Computed values

According to r2SCAN, tetragonal DyNbO4 has a volume of the unit cell of 295.4 Å³ and a number of formula units Z of 4.
At the PBEsol level, Rh3Al intermetallic (#59) shows a volume of the unit cell (Z = 2) of 108.3 Å³.